W23Sn3Bi3 [P4/nmm] by r2SCAN+rVV10 -> E_form 0.04 eV/atom
Y2HfTi3Rh6 [I4mm] by DFT (r2SCAN) -> E_form -0.86 eV/atom